First-principles data

crystal & space group & case & functional & remark & result \\
\hline
LaKF$_4$ & P4/mmm & - & r2SCAN meta-GGA & - & onset of strong absorption (10 per μm) 7.713 eV; reflectance at 589 nm 4.224 %; refractive index at 589 nm 1.517; extinction coefficient at 589 nm 0.000; refractive index at 193 nm 1.673; extinction coefficient at 193 nm 0.000 \\
ordered CdSe$_{0.25}$Te$_{0.75}$ & R3m & - & CAM-B3LYP & doubtful: the k-mesh, or the interpolation on it, may be too coarse & onset of strong absorption (10 per μm) 3.943 eV \\
CuBSSe & Cc & (100) in-plane biaxial strain of +1.6%, no out-of-plane cell relaxation & r2SCAN meta-GGA & - & onset of strong absorption (10 per μm) 2.866 eV; reflectance at 589 nm 27.98 %; refractive index at 589 nm 3.246; extinction coefficient at 589 nm 0.003; refractive index at 193 nm 2.705; extinction coefficient at 193 nm 1.616 \\
NaCaP & F$\bar{4}$3m & - & r2SCAN50 & - & onset of strong absorption (10 per μm) 5.028 eV; reflectance at 589 nm 12.70 %; refractive index at 589 nm 2.108; extinction coefficient at 589 nm 0.000; refractive index at 193 nm 3.103; extinction coefficient at 193 nm 1.199 \\
HfV$_2$WO$_{10}$ & P4 & under 10 GPa & mBJ & - & onset of strong absorption (10 per μm) 3.755 eV; reflectance at 589 nm 18.38 %; refractive index at 589 nm 2.500; extinction coefficient at 589 nm 0.029; refractive index at 193 nm 1.846; extinction coefficient at 193 nm 1.084 \\
CaGe3Te4 & Pm & - & revTPSS & - & onset of strong absorption (10 per μm) 0.979 eV; reflectance at 589 nm 54.98 %; refractive index at 589 nm 4.472; extinction coefficient at 589 nm 3.129; refractive index at 193 nm 1.117; extinction coefficient at 193 nm 1.997 \\
ordered Na$_{0.5}$Li$_{0.5}$RuS$_3$ & C2 & - & DFT (PBEsol) & - & onset of strong absorption (10 per μm) 1.036 eV; reflectance at 589 nm 38.60 %; refractive index at 589 nm 3.549; extinction coefficient at 589 nm 1.558; refractive index at 193 nm 1.725; extinction coefficient at 193 nm 1.369 \\